Simulation summary

C2H6MnO6P2 (P-1, triclinic) by r2SCAN+rVV10 → magnetic moment per atom 0.29 Bohr magnetons per atom
PdBi2 (Pa-3) by r2SCAN+rVV10 → magnetic moment per atom 0.00 Bohr magnetons per atom
CoAu2(CN)8·8H2O (P-1, triclinic) by r2SCAN+rVV10 → magnetic moment per atom 0.07 Bohr magnetons per atom
In19Se18 (P-3m1, trigonal) by r2SCAN+rVV10 → magnetic moment per atom 0.00 Bohr magnetons per atom
Fe15Pt (Pm-3m, cubic), +1% uniaxial strain along [001] by r2SCAN → magnetic moment per atom 2.47 Bohr magnetons per atom
OsTa8 (I4/mmm, tetragonal) by r2SCAN+rVV10 → magnetic moment per atom 0.00 Bohr magnetons per atom
V3Nb6O11 (P1, triclinic) by r2SCAN+U → magnetic moment per atom 0.00 Bohr magnetons per atom
Sn2CuCoSc2 (P3m1, trigonal) by r2SCAN → magnetic moment per atom 0.00 Bohr magnetons per atom
Mn2ScS4 (P41) by r2SCAN → magnetic moment per atom 0.00 Bohr magnetons per atom
Al2ZnB6 (P6/mmm, hexagonal) by r2SCAN+rVV10 → magnetic moment per atom 0.00 Bohr magnetons per atom
K2Cu2UTe4 (C2/m) by r2SCAN+rVV10 → magnetic moment per atom 0.00 Bohr magnetons per atom
Ag2Y2CaO5 (P2_1/m, monoclinic) by r2SCAN → magnetic moment per atom 0.00 Bohr magnetons per atom
Lu3BiMo2O12 (P21/c) by r2SCAN+U → magnetic moment per atom 0.00 Bohr magnetons per atom
SiAs2Te4 (R-3m, rhombohedral) by optB86b-vdW → magnetic moment per atom 0.00 Bohr magnetons per atom
VZnF5 (P2_1/c, monoclinic) by r2SCAN+U → magnetic moment per atom 0.29 Bohr magnetons per atom
Al8Fe2Mn2Y (Fmmm, orthorhombic) by r2SCAN → magnetic moment per atom 0.67 Bohr magnetons per atom
Cu2PbO2 (C2/c, monoclinic) by r2SCAN+U → magnetic moment per atom 0.00 Bohr magnetons per atom
CrVF6 (R-3), on the lattice of CrMoF6 by HSE06 → magnetic moment per atom 0.62 Bohr magnetons per atom
Zn5(CN2)4(OH)F (Imm2, orthorhombic) by r2SCAN+rVV10 → magnetic moment per atom 0.00 Bohr magnetons per atom
HfGe2N4 (P4122) by HSE06 → magnetic moment per atom 0.00 Bohr magnetons per atom
ZnYAsO (P4/nmm, tetragonal) by r2SCAN+rVV10 → magnetic moment per atom 0.00 Bohr magnetons per atom
UNiSb (P63/mmc) by HSE06 → magnetic moment per atom 0.93 Bohr magnetons per atom
rock-salt magnesium selenide by r2SCAN → magnetic moment per atom 0.00 Bohr magnetons per atom
PuRuB4 (Cmmm) by r2SCAN → magnetic moment per atom 0.00 Bohr magnetons per atom